Simulation summary

DFT (r2SCAN) predicts that amorphous Ta74Si26 (remark: a learned potential made the glass) has a specific heat capacity in the harmonic approximation at 500 K of 0.171 J/(g K) and a specific heat capacity in the harmonic approximation at 600 K of 0.173 J/(g K).
hybrid DFT (HSE06) gives CsRb3Mg4P4 (I4mm) an E_form of -0.69 eV atom⁻¹.
r2SCAN+rVV10 predicts that RbHoCdBr6 (P-31c) has an electron DOS effective mass of 0.95 m_e, an effective DOS Nc (T = 300 K) of 2.3e+19 cm⁻³, a splitting between the lowest and second-lowest conduction bands of 0.00 eV, an effective hole mass of 6.6 m_e, an effective hole mass for density of states calculations of 9.1 m_e and a hole effective density of states (Nv) at room temperature of 6.9e+20 cm⁻³.
WC predicts that Sr2NiPtO6 (P-3m1) (lattice parameters set to Ba2NiPtO6 values) has a theoretical band gap Eg of 0.94 eV.
r2SCAN+rVV10 predicts that CaB2C6 (P6/mmm) has a shear modulus G of 82 GPa and a modulus of elasticity in tension of 207 GPa.
DFT (PBEsol) predicts that MgPt (P4/mmm) has a density of 11.88 g/cm³, an energy above the convex hull of competing phases of -98 meV/atom and an electronic DOS g(EF) of 0.21 per eV per atom.
hybrid DFT (HSE06) predicts that Sc3Al3C2O5 (P63/mmc) has an electronic dielectric constant of 5.57, a refractive index of 2.36, a linear birefringence of 0.295, a sub-gap reflectivity R of 0.164 and a clamped-ion polarisability of 20.8 Å³ per formula unit.
DFT (PBEsol) gives Bi5SbAs3Se3 (Cm) a DOS within ~0.4 eV of EF of 0.456 states/eV per atom, a Γ-point frequency of the computational cell's topmost phonon branch of 149.5 1/cm and a mixing energy relative to Bi2AsSe and Sb2AsSe in the R-3m structure of 1.639 meV/atom.
r2SCAN+U gives Rb2ZnCoF6 (Fm-3m) a mean Bader charge on rubidium atoms of 0.90 e, a mean Bader charge on zinc atoms of 1.52 e, a mean Bader charge on cobalt atoms of 1.54 e and a mean Bader charge on fluorine atoms of -0.81 e.
DFT (r2SCAN) gives the Sr2GeI2 (001) surface (C2/m) a surface energy γ of 0.25 J m⁻².
r2SCAN+U gives Bi2ZnFeO6 (R3) a Bi phonon band center of 105 1/cm, a Zn phonon band center of 164 1/cm, a Fe phonon band center of 241 1/cm and an O phonon band center of 356 1/cm.
r2SCAN+U predicts that Ni2MnSnO6 (R3) has a Ni c-axis RMS displacement at 298 K of 0.064 Å, a u_rms of Ni perpendicular to c at 298 K of 0.060 Å, a Mn c-axis RMS displacement at 298 K of 0.053 Å, a u_rms of Mn perpendicular to c at 298 K of 0.051 Å, a Sn c-axis RMS displacement at 298 K of 0.055 Å and a u_rms of Sn perpendicular to c at 298 K of 0.053 Å.
r2SCAN+rVV10 gives SnGe2Se3 (P3m1) (at 300 kelvin) a phononic part of the thermal conductivity of 1.5 W m-1 K-1, an isotopically pure lattice thermal conductivity of 1.5 W m-1 K-1, a lattice thermal conductivity κL for 100 nm grains of 1.3 W m-1 K-1, a lattice thermal diffusivity (D_lat) of 0.87 mm²/s, a CV per unit volume of 1.66 MJ/(m³ K) and a heat-capacity-weighted phonon–phonon linewidth in per cent of frequency of 5.0.
DFT (r2SCAN) predicts that BaZnOSe (P3m1) has an E_form of -1.95 eV atom⁻¹.
r2SCAN+U predicts that ZnMnTa2O8 (C2) has an electron DOS effective mass of 7.9 m_e, an effective DOS Nc (T = 300 K) of 5.6e+20 cm⁻³, an energy of the next same-spin conduction band above the lowest conduction band of 0.02 eV, a separation between the spin-up and spin-down conduction band minima of 1.00 eV, an effective hole mass of 5.7 m_e and an effective hole mass for density of states calculations of 5.1 m_e.
r2SCAN+rVV10 and r2SCAN predicts that SrLaAgTe2Se (Cmcm) has an electron polaron coupling constant α of 1.49, an Eb (electron polaron) of 30 meV, a polaron effective mass m*p (electron) of 0.91 m_e, a Frohlich coupling strength for holes of 1.34, a polaron binding energy for holes of 27 meV and a polaron effective mass mp* (holes) of 0.73 m_e.